Computed values

Formula, Space group, Functional, Result
Ca2MgCr2O8·2H2O, P-1, r²SCAN+U, unit-cell volume 197.2 Å³; number of atoms in the cell 19
actinium silver oxide (AcAg2O4), C2/c, r²SCAN, unit cell volume (Z = 4) 406.8 Å³